Simulation summary

r2SCAN shifted to the HSE06 gap run on CdCu2S2SiTe2 (space group No. 5) finished: calculated onset above band gap = 0.13 eV, onset of direct absorption at 10 per μm = 2.67 eV, direct absorption at 589 nm = 3.5 per μm, efficiency of an ideal solar cell 0.5 μm thick by direct absorption = 25.7 %
r2SCAN+D3(BJ)-ATM run on AlCu2Hf (space group No. 194) finished: volume = 14.8 Å³ per atom
r2SCAN+rVV10 run on Ba3Zn2P4 (space group C2/m), at 300 K finished: lattice thermal conductivity (a) = 2.2 W/(m K), lattice thermal conductivity (b) = 2.8 W/(m K), lattice thermal conductivity (c) = 2.0 W/(m K)
r2SCAN+rVV10 run on Br6InKSr (space group No. 163) finished: energy above hull = 39 meV/atom, cohesive energy = 3.27 eV/atom, density = 3.73 g/cm³